DFT results

Crystal & Symmetry & Functional & Electron effective mass [mₑ] \\
\hline
C$_4$H$_3$N$_5$ & P2$_1$/c, monoclinic & r2SCAN+rVV10 & 6.40 \\